DFT results

formula & symmetry & theory & lowest optical phonon at the zone centre (negative if imaginary) [cm⁻¹] \\
\hline
Tl$_6$Si$_5$ & R$\bar{3}$c & hybrid DFT (HSE06) & 15.62 \\